| Compound | Symmetry | Theory | Result |
|---|---|---|---|
| monoclinic InGa5N6 | Cm | GGA-PBEsol | unit cell volume (Z = 2) 287.8 Å³ |
| diamond (C) | - | LDA | volume of the conventional unit cell (8 atoms) 44.07 Å³ |
| tetragonal MgLa2 | I4/mmm | PET-OMat-S (machine-learned potential) | volume of the unit cell (6 atoms) 200.1 Å³ |
| monoclinic C6HF2N3O6 | C2 | r²SCAN+rVV10 | volume of the unit cell 434.2 Å³; number of formula units Z 2 |
| spinel Tm2CdS4 | - | r²SCAN+D4 | conventional cell volume (56 atoms) 1359 Å³; volume per atom 24.26 Å³ |
| monoclinic ordered Sc0.2Al0.4Ga0.4N | C2 | r²SCAN | cell volume (40 atoms) 463.7 Å³ |
| tetragonal V4MoC4 | I4/m | r²SCAN | unit cell volume 180.2 Å³; number of formula units Z 2 |
| triclinic KAg(SO4)2 | P-1 | r²SCAN | cell volume V 170.3 Å³; number of formula units Z 1 |
| monoclinic TlSbO2 | C2/c | r²SCAN+rVV10 | cell volume V 318.2 Å³; number of atoms in the cell 16 |
| monoclinic P2SeS2 | Cm | r²SCAN+rVV10 | unit cell volume 260.4 Å³; number of atoms in the cell 10 |
| rhombohedral HfNbO4 | R-3m | MACE-MPA-0 (machine-learned potential) | unit cell volume (hexagonal axes, 18 atoms) 193.8 Å³ |
| cubic Pt2In3Sn | Pn-3m | r²SCAN | cell volume V (12 atoms) 262.7 Å³; volume per atom 21.89 Å³ |